Simulation summary

At the PET-OMAD-S+D3(BJ) (machine-learned potential) level, Bi2 Te1 Zn1 in R3m shows a C44 of 14.08 GPa and an isotropic Poisson ratio (VRH) of 0.331.
According to PBEsol, Cs3SO4H in P-43m has a C44 of 10.51 GPa, an isotropic Poisson ratio (VRH) of 0.276, a polycrystalline longitudinal sound velocity of 3.019 km s⁻¹, an aggregate shear-wave velocity VS of 1.680 km s⁻¹ and a Debye temperature from elastic constants of 195.5 K.
At the PBEsol level, Ba3 O1 S3 Se1 Si1 in R3m shows a C44 of 15.90 GPa, a maximum phonon frequency at Γ (simulation cell) of 840.5 1/cm, a Ba3SiS4O–Ba3SiSe4O mixing energy (R3m endmembers as reference) of -4.433 meV/atom, an isotropic Poisson ratio (VRH) of 0.318, a polycrystalline longitudinal sound velocity of 3.940 km s⁻¹ and an aggregate shear-wave velocity VS of 2.035 km s⁻¹.
At the SevenNet-0 (machine-learned potential) level, Al3 Ca1 Ir2 in P4/mmm (remark: doubtful: it relaxed to a cell whose proportions differ from the given one's by over 8%) shows a C44 of 46.07 GPa, an isotropic Poisson ratio (VRH) of 0.394, a polycrystalline longitudinal sound velocity of 4.340 km s⁻¹, an aggregate shear-wave velocity VS of 1.817 km s⁻¹ and a Debye temperature from elastic constants of 239.8 K.
According to PET-OMat-S (machine-learned potential), Hf1 Ta4 W5 in P4/mmm has a C44 of 55.19 GPa, an isotropic Poisson ratio (VRH) of 0.377, a polycrystalline longitudinal sound velocity of 4.115 km s⁻¹, an aggregate shear-wave velocity VS of 1.829 km s⁻¹ and a Debye temperature from elastic constants of 237.2 K.
According to rVV10, Cd1 N1 S1 Y1 in R-3m has a C44 of 7.49 GPa.
According to PET-OMAD-S (machine-learned potential), Si5 Sn1 in I-4m2 has a C44 of 45.67 GPa, an isotropic Poisson ratio (VRH) of 0.288, a Vickers hardness predicted by an empirical model of 5.710 GPa, a polycrystalline longitudinal sound velocity of 6.253 km s⁻¹, an aggregate shear-wave velocity VS of 3.414 km s⁻¹ and a Debye temperature from elastic constants of 403.9 K.
At the MACE-MPA-0 (machine-learned potential) level, Fe1 Ga2 S4 in P-42m (remark: not the ground state) shows a C44 of 29.26 GPa, an isotropic Poisson ratio (VRH) of 0.286, a polycrystalline longitudinal sound velocity of 4.637 km s⁻¹, an aggregate shear-wave velocity VS of 2.539 km s⁻¹ and a Debye temperature from elastic constants of 303.2 K.
At the PBEsol level, Ga1 Mn6 Sn1 in P4/mmm (remark: not the ground state; doubtful) shows a C44 of 115.4 GPa, an isotropic Poisson ratio (VRH) of 0.280, a polycrystalline longitudinal sound velocity of 5.301 km s⁻¹, an aggregate shear-wave velocity VS of 2.931 km s⁻¹ and a Debye temperature from elastic constants of 416.8 K.
According to PBEsol, InTaF6 in Fm-3m has a C44 of 0.59 GPa and an isotropic Poisson ratio (VRH) of 0.400.
According to PET-OMat-S (machine-learned potential), As5 Ga6 N1 in P3m1 has a C44 of 32.44 GPa, an isotropic Poisson ratio (VRH) of 0.293, a Vickers hardness predicted by an empirical model of 4.590 GPa, a polycrystalline longitudinal sound velocity of 4.499 km s⁻¹, an aggregate shear-wave velocity VS of 2.434 km s⁻¹ and a Debye temperature from elastic constants of 289.6 K.
At the SevenNet-0 (machine-learned potential) level, Ga1 Hg1 Rh2 in P4_2/mmc shows a C44 of 38.66 GPa and an isotropic Poisson ratio (VRH) of 0.431.
According to MACE-MPA-0 (machine-learned potential), Ni1 O4 Sb1 in I4_1md has a C44 of 78.93 GPa, an isotropic Poisson ratio (VRH) of 0.286, a polycrystalline longitudinal sound velocity of 6.340 km s⁻¹, an aggregate shear-wave velocity VS of 3.471 km s⁻¹ and a Debye temperature from elastic constants of 517.1 K.
According to PET-OMAD-S (machine-learned potential), Ge3 Si1 in R3m has a C44 of 37.54 GPa, an isotropic Poisson ratio (VRH) of 0.248, a Vickers hardness predicted by an empirical model of 6.407 GPa, a polycrystalline longitudinal sound velocity of 5.217 km s⁻¹, an aggregate shear-wave velocity VS of 3.021 km s⁻¹ and a Debye temperature from elastic constants of 356.5 K.
At the PET-OMat-S (machine-learned potential) level, Be2Zn3Se2Te3 in R3m shows a C44 of 25.99 GPa, an isotropic Poisson ratio (VRH) of 0.269, a polycrystalline longitudinal sound velocity of 4.182 km s⁻¹, an aggregate shear-wave velocity VS of 2.352 km s⁻¹ and a Debye temperature from elastic constants of 268.1 K.
According to PBEsol, As1 Ga1 Hg1 S1 in R3m has a C44 of 26.55 GPa, an isotropic Poisson ratio (VRH) of 0.302, a polycrystalline longitudinal sound velocity of 3.950 km s⁻¹, an aggregate shear-wave velocity VS of 2.103 km s⁻¹ and a Debye temperature from elastic constants of 243.1 K.